crystal & space group & theory & result \\
\hline
Ba$_{2}$CuZn & Amm2, No. 38 & DFT (r2SCAN) & resistivity times mean free path along worst axis 28.8 ×10⁻¹⁶ Ω m² \\
YAu2Si2 & P4/nmm & DFT (r2SCAN) & resistivity times mean free path along worst axis 42.9 ×10⁻¹⁶ Ω m² \\
Sc$_{4}$TiGa$_{5}$ & P4/mmm, No. 123 & DFT (r2SCAN) & resistivity times mean free path along worst axis 42.1 ×10⁻¹⁶ Ω m² \\
Ni2Cu3Al3 & P-62m & DFT (r2SCAN) & resistivity times mean free path along worst axis 13.0 ×10⁻¹⁶ Ω m² \\
ScRu$_{2}$Ga & P4/mmm, No. 123 & DFT (r2SCAN) & resistivity times mean free path along worst axis 8.23 ×10⁻¹⁶ Ω m²; spin polarisation of current 1 % \\
Y5Os4Si14 & P21/c & DFT (r2SCAN) & resistivity times mean free path along worst axis 74.0 ×10⁻¹⁶ Ω m² \\
LaRuC$_{2}$ & Amm2, No. 38 & DFT (r2SCAN) & resistivity times mean free path along worst axis 150 ×10⁻¹⁶ Ω m² \\
CrAl$_{4}$ & I4/m, No. 87 & DFT (r2SCAN) & resistivity times mean free path along worst axis 16.5 ×10⁻¹⁶ Ω m² \\
BaCaMg$_{2}$In$_{4}$ & R$\bar{3}$m, No. 166 & DFT (r2SCAN) & resistivity times mean free path along worst axis 37.9 ×10⁻¹⁶ Ω m² \\
Mg$_{5}$Au$_{2}$Zn & Pbam, No. 55 & DFT (r2SCAN) & resistivity times mean free path along worst axis 13.8 ×10⁻¹⁶ Ω m² \\
Fe7Co4Ga & P-1 & DFT (r2SCAN) & resistivity times mean free path along worst axis 12.7 ×10⁻¹⁶ Ω m²; spin polarisation of current 76 % \\
Sr$_{2}$CoPtO$_{6}$ & P$\bar{1}$, No. 2 & r2SCAN+U & resistivity times mean free path along worst axis 36.8 ×10⁻¹⁶ Ω m²; spin polarisation of current -100 % \\
Y6Ni2S & P21/c & DFT (r2SCAN) & resistivity times mean free path along worst axis 38.5 ×10⁻¹⁶ Ω m²; spin polarisation of current -17 % \\
LaY$_{2}$Ni$_{4}$Al$_{2}$ & C2/m, No. 12 & DFT (r2SCAN) & resistivity times mean free path along worst axis 30.5 ×10⁻¹⁶ Ω m² \\
HfTi$_{5}$N$_{4}$ & C2/m, No. 12 & DFT (r2SCAN) & resistivity times mean free path along worst axis 22.5 ×10⁻¹⁶ Ω m² \\
Ba$_{2}$Pd$_{6}$ZnSn & C2/m, No. 12 & DFT (r2SCAN) & resistivity times mean free path along worst axis 40.5 ×10⁻¹⁶ Ω m² \\